r²SCAN+rVV10 and r²SCAN gives Zn2AuGaTe4 (zinc gold gallium telluride) [I-42m, tetragonal] a single-crystal elastic constant C11 of 75.0 GPa, a single-crystal elastic constant C12 of 45.4 GPa, a single-crystal elastic constant C13 of 45.2 GPa, a single-crystal elastic constant C33 of 72.7 GPa, a single-crystal elastic constant C44 of 31.0 GPa and a single-crystal elastic constant C66 of 32.2 GPa.
r2SCAN gives Cu10Sn3 [P63/m] a single-crystal elastic constant C11 of 200 GPa, a single-crystal elastic constant C12 of 94.6 GPa, a single-crystal elastic constant C13 of 88.1 GPa, a single-crystal elastic constant C33 of 216 GPa and a single-crystal elastic constant C44 of 41.4 GPa.
r2SCAN predicts that Sc3RuZn2 [P4/mmm] has a single-crystal elastic constant C11 of 170 GPa, a single-crystal elastic constant C12 of 70.4 GPa, a single-crystal elastic constant C13 of 71.6 GPa, a single-crystal elastic constant C33 of 126 GPa, a single-crystal elastic constant C44 of 63.3 GPa and a single-crystal elastic constant C66 of 62.5 GPa.
r2SCAN predicts that Ba6RhIn2 intermetallic [P2_1/c, monoclinic] has a single-crystal elastic constant C44 of 10.7 GPa, a single-crystal elastic constant C55 of 9.2 GPa, a single-crystal elastic constant C66 of 8.6 GPa, a single-crystal elastic constant C15 of -0.6 GPa, a single-crystal elastic constant C25 of -0.1 GPa and a single-crystal elastic constant C35 of 0.1 GPa.
r2SCAN gives CaYIrGe2 (calcium yttrium iridium germanide) [C2/m, monoclinic] a single-crystal elastic constant C46 of 22.1 GPa.
r2SCAN predicts that TaPd2Cu intermetallic [Pmmn, orthorhombic] has a single-crystal elastic constant C44 of 63.0 GPa, a single-crystal elastic constant C55 of 59.1 GPa and a single-crystal elastic constant C66 of 48.8 GPa.
r2SCAN gives Ba2Ag3Au intermetallic [Fmmm, orthorhombic] a single-crystal elastic constant C44 of 15.4 GPa, a single-crystal elastic constant C55 of 19.1 GPa and a single-crystal elastic constant C66 of 19.3 GPa.
r2SCAN gives Ba6PdAu intermetallic [R-3, rhombohedral] a single-crystal elastic constant C15 of -0.6 GPa.
r2SCAN gives RhPtB (rhodium platinum boride) [Pmn2_1, orthorhombic] a single-crystal elastic constant C44 of 73.9 GPa, a single-crystal elastic constant C55 of 48.3 GPa and a single-crystal elastic constant C66 of 119 GPa.
r2SCAN predicts that Nd2Mo4O15 (neodymium molybdenum oxide) [P-1, triclinic] has a single-crystal elastic constant C44 of 18.0 GPa, a single-crystal elastic constant C55 of 14.0 GPa, a single-crystal elastic constant C66 of 22.3 GPa, a single-crystal elastic constant C14 of -0.4 GPa, a single-crystal elastic constant C15 of 15.1 GPa and a single-crystal elastic constant C16 of -11.9 GPa.
r2SCAN gives Sr2Cu5F14 (strontium copper fluoride) [C2/c, monoclinic] a single-crystal elastic constant C11 of 102 GPa, a single-crystal elastic constant C12 of 64.1 GPa, a single-crystal elastic constant C13 of 35.1 GPa, a single-crystal elastic constant C22 of 129 GPa, a single-crystal elastic constant C23 of 54.2 GPa and a single-crystal elastic constant C33 of 93.6 GPa.
r²SCAN+rVV10 gives Zr2AsSe6 [C2/m] a single-crystal elastic constant C44 of 17.9 GPa, a single-crystal elastic constant C55 of 23.7 GPa, a single-crystal elastic constant C66 of 18.2 GPa, a single-crystal elastic constant C15 of 15.3 GPa, a single-crystal elastic constant C25 of 4.4 GPa and a single-crystal elastic constant C35 of 22.4 GPa.
r²SCAN+rVV10 predicts that C10H10N2NaO4ReS2 [P-1, triclinic] has a single-crystal elastic constant C24 of 0.0 GPa, a single-crystal elastic constant C25 of 1.7 GPa, a single-crystal elastic constant C26 of 1.7 GPa, a single-crystal elastic constant C34 of -1.0 GPa, a single-crystal elastic constant C35 of -1.9 GPa and a single-crystal elastic constant C36 of 1.0 GPa.
r2SCAN gives CuSn(BO3)2 [P-1, triclinic] a single-crystal elastic constant C11 of 389 GPa, a single-crystal elastic constant C12 of 119 GPa, a single-crystal elastic constant C13 of 105 GPa, a single-crystal elastic constant C22 of 269 GPa, a single-crystal elastic constant C23 of 83.9 GPa and a single-crystal elastic constant C33 of 203 GPa.
r2SCAN predicts that Na2BaCuV2O8 [C2/c] has a single-crystal elastic constant C46 of 5.8 GPa.
r²SCAN+rVV10 predicts that C6H20FeN14O8 [P-1, triclinic] has a single-crystal elastic constant C44 of 12.0 GPa, a single-crystal elastic constant C55 of 3.4 GPa, a single-crystal elastic constant C66 of 5.8 GPa, a single-crystal elastic constant C14 of 2.8 GPa, a single-crystal elastic constant C15 of 0.5 GPa and a single-crystal elastic constant C16 of 0.6 GPa.